According to PBEsol, TiVNb₂N₂ (titanium vanadium niobium nitride) [Imm2] has a volume of the unit cell of 150.6 Å³ and a number of formula units Z of 2.

At the MACE-MPA-0 (machine-learned potential) level, intermetallic Pd₂Fe₃ [R3̄m] shows a volume of the unit cell (hexagonal axes) of 206.6 Å³ and a number of atoms in the cell of 15.

According to AM05, Be₃Mn₄Si₃O₁₂S [P4̄3n] has a volume of the unit cell of 560.3 Å³ and a number of formula units Z of 2.

At the PBEsol level, TiHfSi₂ (titanium hafnium silicide) [Pmmm] shows a volume of the unit cell of 62.13 Å³ and a number of formula units Z of 1.

According to PBE, titanium dioxide [P3₁21] has a volume of the unit cell (9 atoms) of 181.5 Å³.

According to HSE06, Zr2N [P42/mnm] has a volume of the unit cell (6 atoms) of 95.55 Å³ and a volume per atom of 15.92 Å³.

According to r2SCAN+rVV10, intermetallic HfPd₅ [C2/m] has a volume of the unit cell of 184.7 Å³, a number of formula units Z of 2 and a volume per atom of 15.39 Å³.

At the r2SCAN level, KPd₄P (potassium palladium phosphide) [P4/mmm] shows a volume of the unit cell of 125.5 Å³, a number of atoms in the cell of 6 and a volume per atom of 20.92 Å³.

According to PET-OMat-S (machine-learned potential), intermetallic Mg₃La₃Pt₂Ni [P6̄2m] has a volume of the unit cell of 209.8 Å³ and a number of formula units Z of 1.

At the PET-OMat-S (machine-learned potential) level, intermetallic V₄CrMn [P4/mmm] shows a volume of the unit cell (Z = 1) of 75.16 Å³ and a volume per atom of 12.53 Å³.

According to LDA, In₂Al₃As₅ (indium aluminum arsenide) [R3m] has a volume of the unit cell (hexagonal axes) of 732.5 Å³, a number of formula units Z of 3 and a volume per atom of 24.42 Å³.

At the r2SCAN level, LaMoO₃ (lanthanum molybdenum oxide) [Pnma] shows a volume of the unit cell (20 atoms) of 264.2 Å³ and a volume per atom of 13.21 Å³.

At the PBE level, Ag6GaSb [P-6m2] shows a volume of the unit cell of 150.4 Å³, a number of atoms in the cell of 8 and a volume per atom of 18.80 Å³.

According to optB88-vdW, intermetallic NiSn [P6₃/mmc] has a volume of the unit cell (Z = 2) of 70.17 Å³ and a volume per atom of 17.54 Å³.

According to PBEsol, Hf2Ti3NbN6 [C2/m] has a volume of the unit cell (Z = 2) of 246.1 Å³.

According to N12, ZrAgIn [P-62m] has a volume of the unit cell of 181.1 Å³ and a number of atoms in the cell of 9.

According to r2SCAN, Ba₂La₂NiAs₄ (barium lanthanum nickel arsenide) [P2₁/c] has a volume of the unit cell of 2133 Å³, a number of atoms in the cell of 72 and a volume per atom of 29.63 Å³.

At the r2SCAN+rVV10 level, La₂NiBeI (lanthanum nickel beryllium iodide) [P6̄m2] shows a volume of the unit cell (Z = 1) of 127.2 Å³.

According to SevenNet-l3i5 (machine-learned potential), ZrTi₂O (zirconium titanium oxide) [Imma] (remark: doubtful: the cells may differ in a second way, such as a distortion that only some of them made, so their differences needn't come from the stated change) has a volume of the unit cell (16 atoms) of 248.0 Å³.

According to r2SCAN+SOC, Al5Zn [Pmma] has a volume of the unit cell of 190.0 Å³, a number of atoms in the cell of 12 and a volume per atom of 15.83 Å³.

According to HSE06+D3(BJ), YZnSbS [R3̄m] has a volume of the unit cell (hexagonal axes, 24 atoms) of 560.9 Å³ and a volume per atom of 23.37 Å³.

At the MACE-MPA-0+D3(BJ) (machine-learned potential) level, Cs6AgAu3I2 [I4mm] shows a volume of the unit cell (24 atoms) of 988.7 Å³.

At the MACE-MPA-0 (machine-learned potential) level, Ti5Mo4Al [P4/mmm] shows a volume of the unit cell of 160.4 Å³, a number of formula units Z of 1 and a volume per atom of 16.04 Å³.

According to PBEsol, Ag7AuAl2Sb [Cm] has a volume of the unit cell of 376.4 Å³ and a number of atoms in the cell of 22.